DFT results

Within r2SCAN+U, brownmillerite Ca2MnAlO5 is found to have a K_0 of 138 GPa. FeCo6Al5 in P-3m1 was studied in DFT-r2SCAN, where its K_0 equals 188 GPa. CuV3(PO4)6 in R3 was studied in DFT-r2SCAN, where its K_0 equals 65 GPa. Within DFT-r2SCAN, Gd3CoNi in C2/m is found to have a K_0 of 50 GPa. Sr2NiSi3 in Fmmm was studied in DFT-r2SCAN, where its K_0 equals 70 GPa. Within DFT-r2SCAN, Ti8PdCu3 in P4/mmm is found to have a K_0 of 139 GPa. Ag3(NO3)2(N3) in Cmc21 was studied in DFT-r2SCAN, where its K_0 equals 37 GPa. LaPd4Ag2 in I4/mmm was studied in PET-OMAD-S (machine-learned potential), where its K_0 equals 120 GPa. Y2Al3Si2 in C2/m was studied in DFT-HSE06, where its K_0 equals 91 GPa. Within DFT-r2SCAN, Sr3Pd6Sn2 in Im-3m is found to have a K_0 of 65 GPa. Within r2SCAN+U, BaVO3 in Pm-3m is found to have a K_0 of 179 GPa. Within DFT-r2SCAN, Na2Ba4Sn7Sb2O24 in P-1 is found to have a K_0 of 89 GPa.